Computed values

Formula, Symmetry, Functional, Colour CIELAB (L*), Colour CIELAB (a*), Colour CIELAB (b*), Colour CIELAB (C*)
Mg-Ni-In compound MgNi2In2, Pmmn, r2SCAN meta-GGA, 73, 14, -1, 14